First-principles data

crystal & space group & system & method & remark & result \\
\hline
Mn(SCN)$_2$ & C2/m & - & r2SCAN+rVV10 & - & hole effective mass along [010] 3.5 m_e; hole eff. mass (4° from a) 4.7 m_e; m$_h$* (4° from c*) 40 m_e \\
Er2MgSi2 & P4/mbm & (211) surface & r²SCAN & - & surface energy γ 1.42 J/m^2 \\
Ca$_8$IrGa$_2$ & C2/m & - & r²SCAN & - & ε$_2$ at 3 eV excluding the intraband (Drude) term 6.7; ε$_2$ at 5 eV excluding the intraband (Drude) term 4.0 \\
RbSnS$_3$ & P$\bar{1}$ & - & r2SCAN+rVV10 & - & average volume per atom 28.1 Å³ per atom \\
Be2Zn2Te3Se & C2 & - & PBEsol & - & E$_f$ -0.45 eV atom⁻¹ \\
Sc$_{12}$MgNi$_6$ & Im$\bar{3}$ & - & r2SCAN, for the best-conducting or the mean polarisation & above a zero of ε1 at 0.42 eV that is too damped to count & lowest plasmon resonance energy (max-conductivity or avg. polarization) 12.59 eV \\
GaVO4 & Cmcm & - & PET-OMAD-S (machine-learned potential) & - & average volume per atom 11.5 Å³ per atom \\
CaIrSb$_2$ & P4/nmm & - & r²SCAN & - & reflectivity (450 nm) 43 %; reflectivity (550 nm) 55 %; reflectivity (633 nm) 52 %; reflectivity (650 nm) 55 % \\